Na3Mn2SbO6 (C2/m) was studied in r2SCAN+U, where its net magnetic moment equals 0.0 μB/atom.

Within r²SCAN, CsLa2CuTeS3 (Cmcm, no. 63) is found to have a net magnetic moment of 0.0 μB/atom.

Within r²SCAN, FeTiSiO5 (Cc, no. 9) is found to have a net magnetic moment of 0.0 μB/atom.

La4Pb5 (C2/m, no. 12) was studied in r²SCAN, where its net magnetic moment equals 0.0 μB/atom.

Within r2SCAN+U, Cs2CrTiCl6 (C2/m, no. 12) (remark: the magnetic order is undecided) is found to have a net magnetic moment of 0.0 μB/atom.

Within r2SCAN+rVV10, ZnS2O4 (C2/c, no. 15) is found to have a net magnetic moment of 0.0 μB/atom.

Ba3AgO4F (C2/m, no. 12) was studied in r2SCAN+rVV10, where its net magnetic moment equals 0.0 μB/atom.

SrMg2Cd2 (I4/mmm) was studied in r2SCAN+rVV10, where its net magnetic moment equals 0.0 μB/atom.

Within GGA-PBEsol, LuB2C2 (P4/mbm, no. 127) is found to have a net magnetic moment of 0.0 μB/atom.

Within r²SCAN, YNb4N3 (R-3m, no. 166) is found to have a net magnetic moment of 0.0 μB/atom.

Within GGA-PBE, CdHfO3 (Cmcm, no. 63) is found to have a net magnetic moment of 0.0 μB/atom.

Cs2Au3TlAs2 (R-3m, no. 166) was studied in r2SCAN+rVV10, where its net magnetic moment equals 0.0 μB/atom.

NaGa4 (I4/mmm) was studied in HSE, where its net magnetic moment equals 0.0 μB/atom.

Li2MgAs2 (P-421m, no. 113) was studied in HSEsol, where its net magnetic moment equals 0.0 μB/atom.

RbNa(N3)2 (C2/m, no. 12) was studied in r²SCAN, where its net magnetic moment equals 0.0 μB/atom.

Within r2SCAN+rVV10, Cs2Se (Fm-3m, no. 225) is found to have a net magnetic moment of 0.0 μB/atom.

L10 TaIr was studied in r²SCAN, where its net magnetic moment equals 0.0 μB/atom.

Within r²SCAN, SrNi (P63/mmc, no. 194) is found to have a net magnetic moment of 0.1 μB/atom.

Within r2SCAN+rVV10, LiFeTe2 (I-42d, no. 122) is found to have a net magnetic moment of 0.0 μB/atom.

RbHgAsO4 (I-4, no. 82) was studied in HSE, where its net magnetic moment equals 0.0 μB/atom.

Mo2O3 (Fddd) was studied in r2SCAN+U, where its net magnetic moment equals 0.0 μB/atom.

Within r²SCAN, RaBaPd2P2 (P21) is found to have a net magnetic moment of 0.0 μB/atom.

Ti3Fe13Co4 (I4/mcm, no. 140) was studied in r²SCAN, where its net magnetic moment equals 2.0 μB/atom.

TmAuO2 (P63/mmc, no. 194) was studied in r²SCAN (remark: 4f moments left out), where its net magnetic moment equals 0.0 μB/atom.

Within r²SCAN, Li2BaSi3 (P6/mmm, no. 191) is found to have a net magnetic moment of 0.0 μB/atom.

NaPbBi (Cmmm, no. 65) was studied in r2SCAN+rVV10, where its net magnetic moment equals 0.0 μB/atom.

Within r2SCAN+rVV10, GeB4O7 (P21212, no. 18) is found to have a net magnetic moment of 0.0 μB/atom.

KNiAuF6 (I-4m2, no. 119) was studied in r2SCAN+U, where its net magnetic moment equals 0.0 μB/atom.

NiCrO3 (R-3, no. 148) was studied in r²SCAN, where its net magnetic moment equals 0.0 μB/atom.

CuAlAsI (Pmm2, no. 25) was studied in HSE, where its net magnetic moment equals 0.0 μB/atom.

Within r2SCAN+rVV10, K3P11 (R32) is found to have a net magnetic moment of 0.0 μB/atom.

WIrB (Pnma, no. 62) was studied in r²SCAN, where its net magnetic moment equals 0.0 μB/atom.